DFT results

Calculations on triclinic Ba3 Fe3 N5 (#2) with r²SCAN yield a volume per atom of 16.9 Å³/atom.

With r2SCAN+U, we obtain for cubic Cu2 Lu2 O7 (#227) a maximum atomic magnetic moment μ_max of 0.63 μ_B, a Js of 0.20 T, an abs(P(EF)) of 97 % and a min(E_non-FM) − EFM of 8 meV per magnetic atom.